At the r2SCAN+rVV10 level, At2 Hg1 O2 Sr2 (C2/m) shows a hole effective mass along the b axis of 0.34 mₑ, a hole effective mass at 10° from the a axis of 1.3 mₑ and a m_h at 10° to the (001) plane normal of 2.3 mₑ.

At the TPSSh level, Ga1 N6 Sc4 Y1 (P3m1) shows a computed band gap E_g of 0.93 eV.

According to r2SCAN, Co1 Eu1 H6 La1 (F-43m) has a magnetization of 1.08 T.

According to HSE06, LiPtCl4 (C2/c) has a computed smallest direct gap of 2.05 eV.

At the r2SCAN level, InS (indium(II) sulfide) (P41212) shows an onset of the high-absorption region (α ≥ 10/μm) of 2.564 eV, a R at 589 nm of 22.24 %, a real part of the complex refractive index at 589 nm of 2.785, an extinction coefficient κ (λ = 589 nm) of 0.000, a real part of the complex refractive index at 193 nm of 1.558 and an extinction coefficient κ (λ = 193 nm) of 1.627.

At the r2SCAN level, Ga9 La3 Pd2 (Immm) shows a volume per atom of 19.7 Å^3/atom.

At the HSE06 level, C15H10Cl2O (P-1) shows a computed band gap E_g of 2.96 eV.

According to r2SCAN+rVV10 with HSE06 band edges, GaN(11-20) [P63mc] on top of BiNbO4(010) [Pnna] has a valence-band offset (GaN minus BiNbO4) of 1.52 eV.

According to r2SCAN+rVV10, Al1 As1 In2 Se3 (Cm) has a volume per atom of 27.9 Å^3/atom.

According to r2SCAN, Nb4 Si3 W1 (I4/mcm) has an EFG tensor eigenvalue V_zz for Nb of -1.43 ×10²¹ V/m², an electric field gradient asymmetry η at the niobium nucleus of 0.20, a magnitude of the Nb quadrupole coupling constant of 11.1 MHz, a highest Nb NQR frequency of 1.84 MHz, an EFG tensor eigenvalue V_zz for W of -21.4 ×10²¹ V/m² and an electric field gradient asymmetry η at the tungsten nucleus of 0.00.

At the r2SCAN level, Au1 C1 Cr1 Sc2 (P4/mmm) shows a Cr–C nearest-neighbor distance of 1.93 Å, a Sc–C nearest-neighbor distance of 2.29 Å and a Sc–Au nearest-neighbor distance of 2.99 Å.

At the PBEsol level, Hf2 Pd1 Sb3 (P-4m2) shows an elastic stiffness c33 of 181.8 GPa, an elastic stiffness c44 of 30.76 GPa, a VRH Poisson's ratio of 0.343, a polycrystalline longitudinal sound velocity of 3.994 km/s, a polycrystalline shear wave velocity of 1.955 km/s and a Debye temperature (elastic) of 235.2 K.